We ran DFT (r2SCAN) on LiNb3O8 (Cm) (remark: signs depend on the cell's orientation) and found that its second-harmonic coefficient (d11) is 4.17 pm/V, its second-harmonic coefficient (d12) is 3.23 pm/V, its second-harmonic coefficient (d33) is 1.65 pm/V, its second-harmonic coefficient (d32) is -1.36 pm/V, its second-harmonic coefficient (d31) is 1.05 pm/V and its second-harmonic coefficient (d13) is 0.40 pm/V.

When rhombohedral Bi2Se3 (0001) grown on trigonal SrZn2As2 (0001) is calculated with r2SCAN+rVV10 with HSE06 band edges, the valence offset (film less substrate) is -1.06 eV and the conduction offset (film less substrate) is -1.93 eV.

When Al10Ba3O20Pd (C2/m, No. 12) is calculated with DFT (r2SCAN), the electrons per atom (filled shells, Ba 5p) is 5.9, the band centre from the valence band top (filled shells, Ba 5p) is -10.64 eV, the electrons per atom (filled shells, Pd 4d) is 7.9, the band centre from the valence band top (filled shells, Pd 4d) is -3.63 eV, the electrons per atom (filled shells, Al 3p) is 0.7 and the band centre from the valence band top (filled shells, Al 3p) is -3.85 eV.

When Be7Cd16MoO24 (Pm, No. 6) is calculated with DFT (r2SCAN), the formation energy is -1.7 eV per atom.

We ran DFT (r2SCAN) on Y6Ni2Al (Immm) and found that its nearest neighbours (Ni–Ni) is 2.36 Å, its nearest neighbours (Y–Ni) is 2.75 Å and its nearest neighbours (Y–Al) is 3.02 Å.

When ordered In0.75Ga0.25Se0.5S0.5 (R3m, No. 160) is calculated with DFT (LDA), the lowest optical phonon at the zone centre (negative if imaginary) is 26.24 cm⁻¹.

We ran DFT (r2SCAN) on Al3Mg4 (P63/m, No. 176) and found that its interband ε2 (0.5 eV) is 213, its interband ε2 (0.75 eV) is 114, its interband ε2 (1 eV) is 61, its interband ε2 (1.25 eV) is 46, its interband ε2 (1.5 eV) is 31 and its interband ε2 (2 eV) is 15.

When MoCo2Rh (Amm2) is calculated with DFT (r2SCAN), the largest spin moment within a sphere is 1.59 μB.

When Ir6TaW (P4/mmm, No. 123) is calculated with DFT (r2SCAN), the field gradient Vzz (Ta) is -0.91 ×10²¹ V/m², the field gradient's asymmetry (Ta) is 0.00, the quadrupole coupling size (Ta) is 69.5 MHz, the highest NQR line (Ta) is 14.9 MHz, the field gradient Vzz (W) is 0.67 ×10²¹ V/m² and the field gradient's asymmetry (W) is 0.00.

When YbPO4 (I41/amd) (at 600 K) is calculated with DFT (r2SCAN), the frequency below which heat is carried in 100 nm grains (50%) is 79 cm-1 and the frequency below which heat is carried in 100 nm grains (90%) is 317 cm-1.

We ran r2SCAN + spin-orbit coupling on Be17Nb2 (R-3m, No. 166) (remark: The undoped crystal's own electrons and holes change the coefficient by 10 μV/K or more up to 10²¹ per cm³ at 300 K, up to 10²¹ at 600 K and up to 10²¹ at 900 K, and the second set's often at heavier doping and lower temperature too. Those values hang on the overlap, and on giving electrons and holes the same relaxation time) and found that its undoped Seebeck coefficient with scattering by density of states (300 K) is -2 μV/K, its undoped Seebeck coefficient with scattering by density of states (600 K) is -5 μV/K and its undoped Seebeck coefficient with scattering by density of states (900 K) is -5 μV/K.

When Nd2Mn3FeSi4 (P-4m2) is calculated with DFT (r2SCAN) (remark: 4f moments left out), the net magnetic moment is 0.3 μB per atom.